Simulation summary

r2SCAN+U predicts that CeFeP2O8 [P-3, #147] has a minimum P–O interatomic distance of 1.53 Å, a minimum Fe–O interatomic distance of 1.99 Å and a minimum Ce–O interatomic distance of 2.60 Å. r²SCAN predicts that Pt5La2Si [Imm2, #44] has a DOS at the Fermi level of 0.25 per eV per atom. r²SCAN predicts that TiCu3La6Sr2O16 [Cmmm, #65] has a convex hull distance ΔE_hull of 26 meV atom⁻¹, a cohesive energy per atom of 6.14 eV/atom and a ρ_calc of 6.57 g/cc. HSE gives V2AgO6 [P-1, #2] an ε_inf of 6.88, a refractive index of 2.62, a linear birefringence of 0.627, an electronic zero-frequency reflectivity R(0) of 0.201 and an electronic polarizability of 16.5 Å³ per formula unit.